Q: What does r²SCAN+rVV10 give for Mn1 Na2 Se6 Zr2 (C2/m)?
A: The volume of the unit cell is 534.8 Å³, the number of formula units Z is 2 and the volume per atom is 24.31 Å³.